r2SCAN shifted to the HSE06 gap gives BiBaF7 (Pa-3) an onset of direct absorption at 10 per μm of 4.82 eV, a direct absorption at 589 nm of 0.00 per μm and an efficiency of an ideal solar cell 0.5 μm thick by direct absorption of 0.0 %.